Computed values

r²SCAN run on AlB₂ (aluminium diboride) (space group P6/mmm), (0001) surface finished: barrier to splitting gaseous H2 in r2SCAN = 0.31 eV, transition-state energy for splitting H2 in r2SCAN = 0.31 eV, energy of H2's fragments side by side in r2SCAN = -1.38 eV
r²SCAN run on Os₂AuAl₃ (space group P4/mmm), (001) surface (remark: on the Al side of (001), nearest to Al) finished: barrier to splitting gaseous H2 in r2SCAN = 0.64 eV, transition-state energy for splitting H2 in r2SCAN = 0.64 eV